Calculated properties

DFT (r2SCAN) run on La2YIn9 (P4/mmm) finished: energy of formation = -0.6 eV per atom
SCAN run on Cu3AgTiTe4 (I222, no. 23) (remark: doubtful: it includes the strain energy of another functional's geometry) finished: energy of formation = -0.3 eV per atom
DFT (r2SCAN) run on CoPd6Cu (P4/mmm, no. 123) finished: energy of formation = 0.0 eV per atom
revPBE+D3 run on Na2ZnSn2S6 (Fdd2) finished: energy of formation = -0.7 eV per atom
DFT (PBEsol) run on SrGa2Te4 (I422) finished: energy of formation = -0.7 eV per atom
TPSS run on Hf2OsPdP2 (P-4m2, no. 115) finished: energy of formation = -0.6 eV per atom
DFT (r2SCAN) run on NbMoWAl (P4/mmm, no. 123), 2/2 SL finished: energy of formation = 0.0 eV per atom
DFT (r2SCAN) run on Na12Ce7O19(O2) (P1) finished: energy of formation = -2.6 eV per atom